First-principles data

NiPdO3 (C2/c) was studied in r2SCAN+U shifted to the HSE06 gap, where its theoretical energy difference ΔE (absorption onset minus band gap) equals 0.11 eV, its E$_{onset}$ (direct absorption, α = 10/μm) equals 2.34 eV, its coefficient of direct absorption for 589 nm light equals 7.8 per μm and its limiting efficiency of a 0.5-micrometre-thick solar cell based on the direct absorption spectrum equals 24.8 %.
beta-NaFeO2-type magnesium tin nitride was studied in r²SCAN, where its elastic modulus c$_{11}$ equals 235 GPa, its elastic modulus c$_{12}$ equals 99.9 GPa, its elastic modulus c$_{13}$ equals 79.7 GPa, its elastic modulus c$_{22}$ equals 221 GPa, its elastic modulus c$_{23}$ equals 80.8 GPa and its elastic modulus c$_{33}$ equals 220 GPa.